First-principles data

1. hafnon (HfO4Si), pair made of an Y atom occupying a Hf lattice site and a Si antisite on the Hf site: r²SCAN pairing energy (energy cost of separating the pair) for (Si_Hf-Y_Hf)[0] formed from Si_Hf[+1] + Y_Hf[-1] 0.42 eV, pairing energy (energy cost of separating the pair) for (Si_Hf-Y_Hf)[-1] formed from Si_Hf[0] + Y_Hf[-1] 0.10 eV, pairing energy (energy cost of separating the pair) for (Si_Hf-Y_Hf)[-2] formed from Si_Hf[-1] + Y_Hf[-1] 0.07 eV, pairing energy (energy cost of separating the pair) for (Si_Hf-Y_Hf)[-3] formed from Si_Hf[-2] + Y_Hf[-1] -0.35 eV
2. amorphous silver-germanium-tellurium-selenium (17 at.% Ag, 47 at.% Ge, 31 at.% Te and 5 at.% Se): r²SCAN+rVV10 (remark: a learned potential made the glass) harmonic specific heat at 100 K 0.198 kJ/(kg K), harmonic specific heat at 150 K 0.228 kJ/(kg K), harmonic specific heat at 200 K 0.240 kJ/(kg K), harmonic specific heat at 250 K 0.247 kJ/(kg K), harmonic specific heat at 300 K 0.251 kJ/(kg K), harmonic specific heat at 400 K 0.255 kJ/(kg K)